First-principles data

Crystal & Space group & Theory & Result \\
\hline
MgHf₄InC₂ & P6̄m2, #187 & r2SCAN meta-GGA & 5d-projected local density of states at the Fermi level per eV per hafnium atom 0.56; 5s-projected local density of states at the Fermi level per eV per indium atom 0.030; 5p-projected local density of states at the Fermi level per eV per indium atom 0.15; 2p-projected local density of states at the Fermi level per eV per carbon atom 0.067 \\
LaMnSb₃ & Pbcm, #57 & r2SCAN+rVV10 & 5d-projected local density of states at the Fermi level per eV per lanthanum atom 0.24; 4f-projected local density of states at the Fermi level per eV per lanthanum atom 0.080; 3d-projected local density of states at the Fermi level per eV per manganese atom 0.31; 5s-projected local density of states at the Fermi level per eV per antimony atom 0.031; 5p-projected local density of states at the Fermi level per eV per antimony atom 0.28 \\
SrPt₂Ga₂ & P4/nmm, #129 & r2SCAN meta-GGA & 4d-projected local density of states at the Fermi level per eV per strontium atom 0.39; 5d-projected local density of states at the Fermi level per eV per platinum atom 0.35; 4s-projected local density of states at the Fermi level per eV per gallium atom 0.075; 4p-projected local density of states at the Fermi level per eV per gallium atom 0.46 \\
NbMn₄Ga & F4̄3m, #216 & r2SCAN meta-GGA & 4d-projected local density of states at the Fermi level per eV per niobium atom 0.69; 3d-projected local density of states at the Fermi level per eV per manganese atom 0.77; 4s-projected local density of states at the Fermi level per eV per gallium atom 0.023; 4p-projected local density of states at the Fermi level per eV per gallium atom 0.34 \\
NbFeCoIr & Pmmm & r2SCAN meta-GGA & 4d-projected local density of states at the Fermi level per eV per niobium atom 0.32; 3d-projected local density of states at the Fermi level per eV per iron atom 0.78; 3d-projected local density of states at the Fermi level per eV per cobalt atom 0.90; 5d-projected local density of states at the Fermi level per eV per iridium atom 0.32 \\
Mg2GaAs & Cm & r2SCAN meta-GGA & 4s-projected local density of states at the Fermi level per eV per gallium atom 0.014; 4p-projected local density of states at the Fermi level per eV per gallium atom 0.25; 4s-projected local density of states at the Fermi level per eV per arsenic atom 0.008; 4p-projected local density of states at the Fermi level per eV per arsenic atom 0.023 \\
GdRu₂B₂ & Fddd, #70 & r2SCAN meta-GGA & 5d-projected local density of states at the Fermi level per eV per gadolinium atom 0.21; 4f-projected local density of states at the Fermi level per eV per gadolinium atom 0.020; 4d-projected local density of states at the Fermi level per eV per ruthenium atom 0.46; 2p-projected local density of states at the Fermi level per eV per boron atom 0.12 \\
K₂PuPd₃H₁₂ & R3̄m, #166 & r2SCAN meta-GGA & 6d-projected local density of states at the Fermi level per eV per plutonium atom 0.61; 5f-projected local density of states at the Fermi level per eV per plutonium atom 0.91; 4d-projected local density of states at the Fermi level per eV per palladium atom 0.28; 1s-projected local density of states at the Fermi level per eV per hydrogen atom 0.063 \\